1. AlCuGa (F-43m, cubic): GGA-PBEsol room-temperature resistivity 4.7 μΩ-cm
2. LiNi5 (R32), spins ferromagnetic: RPA@PBEsol (remark: doubtful: it includes the strain energy of another functional's geometry) heat of formation 0.02 eV per atom
3. BaYAgTe3 (C2/m): r2SCAN+rVV10 m_e* (DOS) 0.41 m₀, effective DOS N_c (T = 300 K) 6.7e+18 cm^-3, energy separation between the two lowest conduction bands 0.58 eV, effective mass (holes) 0.45 m₀, density of states effective mass of holes 0.62 m₀, N_v at 300 K 1.2e+19 cm^-3
4. Ba4Nb2O9 (P321): r2SCAN meta-GGA volumetric mass density 5.64 g/cc, E_hull (compound itself excluded from the hull) -29 meV/atom, E_coh per atom 6.27 eV per atom
5. zircon-type O4PYb, (100) surface plane, O termination above YbPO2: r2SCAN meta-GGA tensile surface stress τ averaged over in-plane directions 1.3 N/m
6. CoGeLa2O6 (R-3, rhombohedral): r2SCAN+U E_above_hull 0.0 meV/atom, volumetric mass density 7.03 g/cc
7. Ag2GeO3 (P212121): r2SCAN meta-GGA shear modulus 17 GPa, elastic modulus 49 GPa
8. Ca6Ga5Al (Cmmm): r2SCAN meta-GGA reflection dip wavelength λ_dip 490 nm, minimum reflectance of the dip 47 %
9. half-Heusler HfIrSb (F-43m, cubic): r2SCAN meta-GGA net magnetization 0.00 Bohr magnetons per atom
10. Ba6RhAu (P-31c): r2SCAN meta-GGA volume per atom 50.6 A^3/atom
11. FrHgSe3Tm (Cmcm, orthorhombic): r2SCAN+rVV10 volume per atom 30.9 A^3/atom
12. MgZnSe2 (I-42d), Al on Zn's site, in the growth that favours it most: r2SCAN+rVV10 with HSE06 band edges formation energy (charge +1, Fermi level at VBM) -1.89 eV, formation energy (charge 0, Fermi level at VBM) 1.13 eV, formation energy (charge -1, Fermi level at VBM) 4.62 eV
13. CrPS2Se2 (C2/m, monoclinic), at 300 K: r2SCAN+rVV10 phononic part of the thermal conductivity 7.5 W/(m K), isotopically pure lattice thermal conductivity 7.7 W/(m K), lattice thermal conductivity κ_L for 100 nm grains 3.9 W/(m K), lattice thermal diffusivity 4.5 mm²/s, isochoric heat capacity per unit volume 1.66 MJ/(m³ K), heat-capacity-weighted phonon–phonon linewidth in per cent of frequency 0.68
14. Au12Sn6Tl (R-3, rhombohedral): r2SCAN+rVV10 net magnetization 0.00 Bohr magnetons per atom
15. Co6Pd (C2/m, monoclinic): r2SCAN meta-GGA heat of formation 0.03 eV per atom
16. ordered W0.8125Mo0.1875 (Amm2, orthorhombic): r2SCAN meta-GGA Re(ε) at 633 nm 6.6, imaginary relative permittivity (2nk) at 633 nm 27